Task: estimate the DFT-r2SCAN result for Nb$_{2}$Mn$_{3}$Ge (P6$_{3}$/mmc, No. 194).
Answer: cell volume V 176.4 Å³, number of atoms in the cell 12 and volume per atom 14.70 Å³

Q: What does PET-OMAD-S (machine-learned potential) give for 3R-CaSi$_{2}$?
A: The cell volume V (hexagonal axes) is 196.8 Å³ and the number of atoms in the cell is 9.

Task: estimate the DFT-r2SCAN result for TiTaSbO$_{6}$ (C2, No. 5).
Answer: cell volume V 442.1 Å³ and number of atoms in the cell 36

Task: estimate the r2SCAN+rVV10 result for RuAgO$_{3}$ (Pmmm, No. 47).
Answer: cell volume V (5 atoms) 58.99 Å³